Al$_2$Ga$_3$Sb$_5$ in Imm2, #44 by PET-OMAD-S (machine-learned potential) => cell volume V 575.3 Å³, number of formula units Z 2
La$_4$O$_4$BrClI$_2$ in I4mm, #107 by MACE-MPA-0 (machine-learned potential) => unit-cell volume 615.0 Å³, number of atoms in the cell 24
La5Bi3 in P63/mcm by r²SCAN+rVV10 => unit cell volume 544.6 Å³, number of formula units Z 2
germanium dibromide (GeBr$_2$) in P6$_3$mc, #186 by rev-vdW-DF2 => unit cell volume (6 atoms) 176.5 Å³
nickel cobalt sulfide (NiCo$_2$S$_4$) in C2/m, #12 by r2SCAN meta-GGA => volume of the conventional unit cell 203.1 Å³, number of atoms in the cell 14, volume per atom 14.51 Å³
Ca3SnNb2O9 in P-3m1 by DFT (PBEsol) => cell volume V (15 atoms) 193.0 Å³
Sn2Ge5C in R3m by PET-OMat-S (machine-learned potential) => cell volume (hexagonal axes) 560.5 Å³, number of atoms in the cell 24
Au$_9$Pt$_2$Ni in C2/m, #12 by HSE06 hybrid DFT => unit-cell volume 397.9 Å³, number of atoms in the cell 24
Sn$_2$Ca$_3$O$_7$ in I4/mmm, #139 by OFR2 => volume of the unit cell (Z = 2) 320.3 Å³
Zn$_2$Si$_2$P$_3$Sb in C2, #5 by r2SCAN meta-GGA => unit cell volume 332.7 Å³, number of atoms in the cell 16
Nb8Rh in Fmmm by HSE06 hybrid DFT => unit cell volume (36 atoms) 619.3 Å³
Ga4PAs3 in P3m1 by PET-OMat-S (machine-learned potential) => volume of the conventional unit cell 184.4 Å³, number of formula units Z 1